Compound & Space group & Functional & Mean Bader charge (Sr) [e] & Mean Bader charge (Pt) [e] & Mean Bader charge (Ga) [e] & Mean Bader charge (N) [e] \\
\hline
Sr$_{2}$PtGaN & P2$_{1}$/m, No. 11 & r²SCAN & 1.42 & -1.62 & 0.56 & -1.78 \\